According to r2SCAN, harmonic, Th2SnH4 (I4/mcm) has a ratio of the lowest phonon gap's upper edge to its lower (1 if there is no gap) by r2SCAN of 3.64, a top of the phonon spectrum by r2SCAN of 1261 cm⁻¹, a lowest optical phonon at Γ (negative if imaginary) by r2SCAN of 25 cm⁻¹, a mean frequency of Sn's vibrations by r2SCAN of 115 cm⁻¹, a root-mean-square displacement of Sn along one axis at 298 K by r2SCAN of 0.083 Å and a root-mean-square displacement of Sn along one axis at 0 K by r2SCAN of 0.0371 Å.
According to r2SCAN, harmonic, TmPb₂SbO₆ (#15) has a ratio of the lowest phonon gap's upper edge to its lower (1 if there is no gap) by r2SCAN of 1.06, a top of the phonon spectrum by r2SCAN of 746 cm⁻¹, a lowest optical phonon at Γ (negative if imaginary) by r2SCAN of 46 cm⁻¹, a mean frequency of Sb's vibrations by r2SCAN of 241 cm⁻¹, a root-mean-square displacement of Sb along one axis at 298 K by r2SCAN of 0.056 Å and a root-mean-square displacement of Sb along one axis at 0 K by r2SCAN of 0.0281 Å.